Formula; Symmetry; System; Functional; Remark; Result; lab value
Y2SSe2; R-3m; -; r²SCAN+D3(BJ); -; lowest zone-center optical phonon frequency (negative if imaginary) 57.00 1/cm; -
CdPt5; C2/m, no. 12; lattice fixed to that of Pt5Zn; MACE-MPA-0 (machine-learned potential); -; lowest zone-center optical phonon frequency (negative if imaginary) 81.98 1/cm; -
RbK2TlBr4; P2/m; -; SevenNet-l3i5 (machine-learned potential); -; lowest zone-center optical phonon frequency (negative if imaginary) 24.25 1/cm; -
AuAg2MnS4; I-42m, no. 121; +1% biaxial strain in (001), no Poisson relaxation; DFT (PBEsol); -; lowest zone-center optical phonon frequency (negative if imaginary) -42.54 1/cm; -
LaZn2AlGe; Imm2; -; PET-MAD-S 1.6 (machine-learned potential); -; lowest zone-center optical phonon frequency (negative if imaginary) 60.50 1/cm; -
InGaAsSb; P3m1, no. 156; +1.5% biaxial strain parallel to (11-20); BEEF-vdW; -; lowest zone-center optical phonon frequency (negative if imaginary) 25.51 1/cm; -
beta-CdAg2I4; I-42m, no. 121; -1.2% biaxial strain parallel to (100); HISS; -; lowest zone-center optical phonon frequency (negative if imaginary) 29.66 1/cm; -
C5H4Br2OS2; C2/c, no. 15; pressure: 2 GPa; r²SCAN+D3(BJ); -; lowest zone-center optical phonon frequency (negative if imaginary) 50.98 1/cm; -
V2Pt3Zn; P4/mmm; +1.5% uniaxial strain along [001], other dimensions held; SevenNet-l3i5 (machine-learned potential); -; lowest zone-center optical phonon frequency (negative if imaginary) 57.56 1/cm; -
HfAuCu4; F-43m; at 8 GPa; WC; -; lowest zone-center optical phonon frequency (negative if imaginary) 126.9 1/cm; -
Ta3Pd2; I4/mmm; -1% biaxial strain in the (001) plane; EAM (force field); -; lowest zone-center optical phonon frequency (negative if imaginary) 88.43 1/cm; -
SrMgScPt2; I-4m2; -; DFT (r2SCAN); -; lowest zone-center optical phonon frequency (negative if imaginary) 89.85 1/cm; -
Pt2B; Pnnm; -; hybrid DFT (HSE06); -; lowest zone-center optical phonon frequency (negative if imaginary) 72.10 1/cm; -
Mg2SiO4; P-3m1, no. 164; uniaxially strained by -2.4% along [1-100]; DFT (r2SCAN); -; "lowest zone-center optical phonon frequency (negative if imaginary) 150.2 1/cm; average ε_∞ 2.716; orientationally averaged refractive index in the long-wavelength limit 1.648"; unstrained Mg2SiO4 (forsterite): refractive index = 1.67 (at 589 nm, single value for birefringent crystal)
AlPO4; Cmcm, no. 63; -; DFT (r2SCAN); -; "lowest zone-center optical phonon frequency (negative if imaginary) 232.8 1/cm; κ_l,avg (300 K) 19.56 W/mK; average lattice thermal conductivity of the isotopically pure crystal at 300 K 19.59 W/mK"; -
AlPd3; P6_3/mmc, no. 194; -; MACE-MPA-0 (machine-learned potential); -; lowest zone-center optical phonon frequency (negative if imaginary) -53.65 1/cm; -
NbKO3; R-3, no. 148; -; r²SCAN+D3(BJ); -; "lowest zone-center optical phonon frequency (negative if imaginary) 117.4 1/cm; average ε_∞ 3.613; orientationally averaged refractive index in the long-wavelength limit 1.901; birefringence (n_e − n_o) -0.321"; "NbKO3 (Amm2): electronic permittivity = 4.69, refractive index = 2.33 (at 633 nm); NbKO3 (orthorhombic, Amm2): size of the birefringence = 0.1789 (single crystal, at 532 nm)"
NiHf3; P4/mmm, no. 123; -; MACE-MPA-0 (machine-learned potential); -; lowest zone-center optical phonon frequency (negative if imaginary) 73.64 1/cm; -
Mn3FeB2; Fmm2, no. 42; +1% biaxial strain parallel to (001); PET-OMat-S (machine-learned potential); -; lowest zone-center optical phonon frequency (negative if imaginary) 177.2 1/cm; -
CoCu2SiS4; Pc, no. 7; -; DFT (r2SCAN); not the ground state; lowest zone-center optical phonon frequency (negative if imaginary) 72.06 1/cm; -
Ru2MoW3; Cmmm, no. 65; -; PET-OMAD-S (machine-learned potential); -; lowest zone-center optical phonon frequency (negative if imaginary) -61.88 1/cm; -
Mg3HgS2Te2; P3m1, no. 156; -; DFT (PBEsol); -; lowest zone-center optical phonon frequency (negative if imaginary) 21.35 1/cm; -
gamma-CuTi; P4/nmm, no. 129; applied [100]–[001] shear of +1.5%; HISS; -; lowest zone-center optical phonon frequency (negative if imaginary) 187.3 1/cm; -
Zn2AgZr; P4/mmm, no. 123; -; DFT (PBEsol); -; lowest zone-center optical phonon frequency (negative if imaginary) 70.19 1/cm; -